Q: What does HSE06 + SOC give for mobile electrons in monoclinic NaZn(CO3)(OH) in Pc, #7?
A: The S (600 K, doping 1e+18 cm⁻³) is -501 μV K⁻¹, the S (600 K, doping 1e+19 cm⁻³) is -305 μV K⁻¹ and the S (600 K, doping 1e+20 cm⁻³) is -129 μV K⁻¹.

Q: What does r2SCAN give for orthorhombic CaLaCo2Ge4 in Amm2, #38?
A: The mean atoms-in-molecules (AIM) charge on Ca is 1.40 e, the mean atoms-in-molecules (AIM) charge on La is 1.50 e, the mean atoms-in-molecules (AIM) charge on Co is -0.41 e and the mean atoms-in-molecules (AIM) charge on Ge is -0.52 e.

Task: estimate the r2SCAN result for orthorhombic ThRe4Si2 in Pnnm, #58.
Answer: calculated band gap 0.00 eV

Q: What does r²SCAN+rVV10 give for tetragonal SbTe3 in P4/mmm, #123?
A: The width of the hyperbolic region is 0.00 eV and the average imaginary part of the interband relative permittivity (800–2500 nm) is 36.

Task: estimate the r2SCAN result for tetragonal Mn2Pt3Zn in P4/mmm, #123.
Answer: magnitude of e²qQ/h at the Zn site 6.61 MHz and highest zero-field quadrupole resonance frequency of the Zn nuclei 1.98 MHz

Q: What does r2SCAN give for tetragonal Zr2TaFe in P4mm, #99?
A: The stiffness coefficient c11 is 223 GPa, the stiffness coefficient c12 is 73.3 GPa, the stiffness coefficient c13 is 90.2 GPa, the stiffness coefficient c33 is 123 GPa, the stiffness coefficient c44 is 53.5 GPa and the stiffness coefficient c66 is 42.8 GPa.

Q: What does PBEsol give for Ti2Sn2Te3SSe4 in P1?
A: The aggregate shear-wave velocity V_S is 1.285 km s⁻¹ and the elastic Debye temperature θ_D is 136.7 K.

Q: What does PBEsol give for tetragonal FeBe3 in P4/mmm, #123 (+1.6% uniaxial strain along [110], other dimensions held) (remark: not the ground state)?
A: The average DOS within approximately ±0.4 eV of the Fermi level is 0.532 states/eV per atom, the frequency of the highest optical mode at Γ in the computed cell is 599.3 cm-1, the max. atomic spin moment m_s is 1.044 μB, the energy difference ΔE with respect to the unstrained lattice is 2.352 meV per atom and the uniaxial normal stress (compression negative) is 5.319 GPa.